{"formula": "alpha-LaB3O6", "case": "carbon on the oxygen site (C_O), Wyckoff position 8f (0.1, 0.31, 0.99)", "xc": "r²SCAN with HSE06 band edges", "zero phonon line (hole capture at charge -2) [eV]": 4.06, "relaxation energy (hole capture at charge -2) [eV]": 1.09, "mean phonon energy (hole capture at charge -2) [meV]": 112, "lower bound on the Huang Rhys factor (hole capture at charge -2)": 9.7, "classical barrier to nonradiative capture (hole capture at charge -2) [eV]": 2.01, "emission peak if radiative (hole capture at charge -2) [eV]": 2.96}
{"formula": "Fe3Ir5", "sg": "Cmmm", "xc": "r2SCAN meta-GGA", "electrons per atom (filled shells, Fe 3d)": 6.5, "band centre from the Fermi level (filled shells, Fe 3d) [eV]": -3.56, "electrons per atom (filled shells, Ir 5d)": 8.0, "band centre from the Fermi level (filled shells, Ir 5d) [eV]": -3.38}
{"formula": "Ti2Ir3In2", "sg": "#166", "xc": "r2SCAN meta-GGA", "shear modulus [GPa]": 71.5, "Young's modulus [GPa]": 188, "Poisson ratio": 0.32, "density [g/cm³]": 12.4, "hydrostatic bulk modulus [GPa]": 172, "universal anisotropy index": 0.10}
{"formula": "BaAu2SiSe3S", "sg": "#1", "case": "electrons", "xc": "r²SCAN+SOC", "Seebeck coefficient at 600 K (doping 1e+18 per cm³) [μV/K]": -432, "Seebeck coefficient at 600 K (doping 1e+19 per cm³) [μV/K]": -240, "Seebeck coefficient at 600 K (doping 1e+20 per cm³) [μV/K]": -97}